At the HSE level, Cu1 Mn7 O48 P12 in No. 1 shows a max abs(m) in Mn atomic spheres of 2.63 μB, a max abs(m) in Cu atomic spheres of 1.02 μB and a max abs(m) in O atomic spheres of 0.24 μB.

At the r²SCAN+rVV10 with HSE06 band edges level, Te vacancy in LaYTe3 in Cmcm (site 8f at 0 0.35 0.56, in the growth that favours it most) (remark: further charges may be stable) shows a formation energy (charge +2, Fermi level at VBM) of 0.54 eV, a formation energy (charge +1, Fermi level at VBM) of 1.02 eV and a formation energy (charge 0, Fermi level at VBM) of 1.57 eV.

At the r²SCAN level, Ge1 Mn2 (10-10) in No. 194 (top layer a half-occupied layer of MnGe, then MnGe and 2 Mn) shows a work function of 4.11 eV.

According to r²SCAN, C1 Se1 Y2 in No. 166 has an elastic tensor component C<sub>44</sub> of 76.62 GPa, a Poisson's ratio (Voigt–Reuss–Hill average) of 0.213, a longitudinal acoustic velocity (polycrystalline average) of 6.022 km s⁻¹, a v<sub>t</sub> (polycrystal) of 3.638 km s⁻¹ and a Debye temperature derived from elastic moduli of 439.6 K.

According to r²SCAN, O3 Pd2 Rb1 in No. 166 has a F<sub>vib</sub> including zero-point energy at 50 K of 58 meV/atom, a F<sub>vib</sub> including zero-point energy at 100 K of 55 meV/atom, a F<sub>vib</sub> including zero-point energy at 200 K of 43 meV/atom, a F<sub>vib</sub> including zero-point energy at 298 K of 22 meV/atom, a F<sub>vib</sub> including zero-point energy at 600 K of -78 meV/atom and a F<sub>vib</sub> including zero-point energy at 1000 K of -267 meV/atom.

At the r²SCAN+U level, Cs2Mo3O(PO4)(P2O7)2 in P21/m shows a hole effective mass along b of 8.1 mₑ and a m<sub>h</sub>* (4° from c) of 24 mₑ.

At the SOGGA level, Cl6 Sn1 Zr1 in No. 148 (uniaxially strained by +1.6% along [0001], zero transverse strain) shows a lowest zone-centre optic mode frequency (negative when imaginary) of 51.17 1/cm.

According to r²SCAN+U shifted to the HSE06 gap, Br6 Na1 U1 in No. 5 has a static index of refraction (electronic only) of 1.89, a high-frequency dielectric constant ε<sub>∞</sub> of 3.58, an index of refraction at 589 nm of 2.00, a Δn (long-wavelength limit) of 0.009, a birefringence at a wavelength of 589 nm of 0.012 and a V<sub>d</sub> of 8.3.